Simulation summary

With DFT-r2SCAN, we obtain for hafnium aluminum silicide (Hf2AlSi2) (space group Immm) ((010)-plane biaxial strain: +0.8%) a softest optical mode frequency at q = 0 (negative if unstable) of 93.51 cm^-1.